Calculations on Au(SeO3)Br [P-1, No. 2] with r2SCAN+rVV10 yield a Fröhlich electron–LO-phonon coupling constant α for the conduction band of 1.21, an electron Fröhlich polaron binding energy E_pol of 54.4 meV, an electron large-polaron effective mass of 1.562 m0, a hole Fröhlich coupling constant α of 1.82, a hole Fröhlich polaron binding energy E_pol of 89.0 meV and a total (electronic + ionic) dielectric constant used for polaron modeling of 6.8.
With r²SCAN, we obtain for defect chalcopyrite HgGa2S4 [I-4, No. 82] a Fröhlich electron–LO-phonon coupling constant α for the conduction band of 0.84, an electron Fröhlich polaron binding energy E_pol of 22.8 meV, an electron large-polaron effective mass of 0.246 m0, a hole Fröhlich coupling constant α of 1.69 and a hole Fröhlich polaron binding energy E_pol of 46.4 meV.